First-principles data

Within SevenNet-0 (machine-learned potential), Ba2BiTaO6 (P4/mmm) is found to have a cell volume V (Z = 1) of 163.0 Å³. Within r²SCAN, calcium aluminum titanium oxide (CaAl2TiO6) (R32, No. 155) is found to have a cell volume V (hexagonal axes, 30 atoms) of 288.8 Å³. Ca3BeON2 (P4/mmm, No. 123) was studied in r²SCAN, where its cell volume V equals 99.54 Å³ and its number of atoms in the cell equals 7. Within r²SCAN, In3VO7 (R3m) is found to have a cell volume V (hexagonal axes) of 486.8 Å³ and a number of formula units Z of 3.